Formula & Space group & System & Method & Remark & Result \\
\hline
VWSn & I4/mmm & Ti substituting for V, 1 in 10 & optB88-vdW & - & density of states within about 0.4 eV of the Fermi level 0.816 states/eV per atom \\
TaMo$_4$Se$_{10}$ & P1 & - & LDA & - & density of states within about 0.4 eV of the Fermi level 0.355 states/eV per atom \\
Y$_4$Hf$_3$ZrP$_4$ & C2/m & - & HISS & - & density of states within about 0.4 eV of the Fermi level 0.673 states/eV per atom \\
La3YSi4 & Amm2 & - & HISS+SOC & - & density of states within about 0.4 eV of the Fermi level 0.544 states/eV per atom; energy of mixing from LaSi and YSi in the Cmcm structure 4.558 meV/atom \\
C15 TiCo2 & Fd-3m & Al substituting for Ti, 1 in 8 & HSE12 & - & density of states within about 0.4 eV of the Fermi level 0.649 states/eV per atom \\
Cu3AgO4 & Cmmm & - & LDA & - & density of states within about 0.4 eV of the Fermi level 0.562 states/eV per atom \\
Ti$_3$NbAl$_4$ & Pm & - & AM05 & - & density of states within about 0.4 eV of the Fermi level 0.688 states/eV per atom \\
NaLaVO4 & P4/nmm & -2.25% uniaxial strain along [001] & PBEsol+SOC & not the ground state & density of states within about 0.4 eV of the Fermi level 0.434 states/eV per atom; largest spin moment on one atom 0.725 μB; largest orbital moment on one atom, in size 0.039 μB \\
Co$_2$Cu$_3$NiAl$_6$ & Pm & - & PBEsol & - & density of states within about 0.4 eV of the Fermi level 0.383 states/eV per atom; energy of mixing from Co5NiAl6 and Cu5NiAl6 in the P2/m structure -26.29 meV/atom \\
Ti$_4$NbCN$_4$ & I4/mmm & neutral titanium vacancy defect (next to 6 N), 50 atoms/cell & HSEsol & - & density of states within about 0.4 eV of the Fermi level 0.282 states/eV per atom \\
W$_2$VTaS$_8$ & Imm2 & - & rev-vdW-DF2 & - & density of states within about 0.4 eV of the Fermi level 0.330 states/eV per atom; spin polarisation near the Fermi level -8.54 %; largest spin moment on one atom 0.727 μB \\
TiMo$_2$Se$_6$ & P3m1 & - & optB88-vdW & - & density of states within about 0.4 eV of the Fermi level 0.212 states/eV per atom \\